Calculated properties

formula	space group	system	method	result
Na2BaMg(PO4)2	P-3	-	r2SCAN	net moment 0.0 μB/atom
ZrPoO	P4/nmm, tetragonal	-	r2SCAN+rVV10	states at Fermi level with spin-orbit coupling 0.16 per eV per atom
Y3Ni2Zn	P4/mmm, tetragonal	neutral Ni vacancy (V_Ni), 24-atom cell	r2SCAN	density of states within about 0.4 eV of the Fermi level 0.695 states/eV per atom
MgOsF6	R-3, rhombohedral	-	r2SCAN	magnetisation 0.23 T